Simulation summary

rhombohedral ScI3 (R-3) by r2SCAN+rVV10 -> CV at 50 K 54.0 J/(mol K), CV at 100 K 79.6 J/(mol K), CV at 200 K 93.6 J/(mol K), CV at 298 K 96.8 J/(mol K), CV at 600 K 99.2 J/(mol K), CV at 1000 K 99.6 J/(mol K)